CoAg (P-6m2, no. 187) | EAM (force field) | unit cell volume 28.56 Å³ | number of atoms in the cell 2
palladium diselenide (Pa-3, no. 205) | PBEsol | cell volume V (12 atoms) 233.2 Å³